Calculated properties

## monoclinic hafnium dioxide (space group P21/c), pair made of N replacing O and C replacing O
PBE0 results
remark: a level of C_O–N_O may be missing
complex binding energy (positive if bound) for (C_O-N_O)^{3+} from C_O^{4+} + N_O^{-}: 3.05 eV
complex binding energy (positive if bound) for (C_O-N_O)^{2+} from C_O^{3+} + N_O^{-}: 2.79 eV
complex binding energy (positive if bound) for (C_O-N_O)^{+} from C_O^{2+} + N_O^{-}: 2.53 eV
complex binding energy (positive if bound) for (C_O-N_O)^{3-} from C_O^{2-} + N_O^{-}: -0.54 eV